ordered Mg₀.₅Zn₀.₅Te₀.₅Se₀.₅ (R3m) by r²SCAN → powder SHG coefficient 15.1 pm/V, largest second-harmonic generation d coefficient for all-parallel polarisations 21.6 pm/V, Miller's ratio 0.134 pm/V